compound, symmetry, theory, remark, total spin moment [μB/formula unit]
Mn3B, Pnma, r2SCAN meta-GGA, -, 0.00
W5Mo4Fe, P4/mmm, MS-PBEl, another spin order may be lower, 2.13
Cs2RbFe2F7, I4/mmm, r2SCAN meta-GGA, -, 0.00
CsK8Br, R3m, optB86b-vdW, -, 0.00
LiPt8Cu15, Fmmm, r2SCAN meta-GGA, -, 0.00
HfTi2Al3, Cmmm, r2SCAN meta-GGA, -, 0.00
CsLaGeTe4, P21, r2SCAN meta-GGA, -, 0.00
VTe, Cmcm, DFT-LDA, -, 0.00
Zn3TeSe2, Imm2, HSE06 hybrid DFT, -, 0.00
3R-TaS2, R3m, optB88-vdW, -, 0.00
YMn4Ni, Cmcm, DFT (PBE), another spin order may be lower, 6.52
MnCoNi2, P4/mmm, PBEsol+SOC, -, 4.46
CuPtO4, P2_1/c, r2SCAN meta-GGA, -, 1.00
(CH5N)(S6)2, P1, rev-vdW-DF2, -, 0.00
Ta4C3N, P6_3/mmc, r2SCAN meta-GGA, -, 0.00
Sc3MnPb2, P-3m1, DFT (PBEsol), another spin order may be lower, 2.18
Ca2PdIn, Fm-3m, r2SCAN meta-GGA, -, 0.00
Sc3ZrSb2, P-4m2, r2SCAN meta-GGA, -, 0.00
RhNi3Cu4, I4/mmm, r2SCAN meta-GGA, another spin order may be lower, 2.16
CdCl2, P-3m1, r2SCAN+rVV10, -, 0.00
TiCo3, I4/mmm, DFT-LDA, -, 0.26
Cs2KMoCl6, Fm-3m, r2SCAN+U+rVV10, -, 0.00
Tl2Se, P31m, HSE06+D3, -, 0.00
α-PbO2, -, HSE06 hybrid DFT, -, 0.00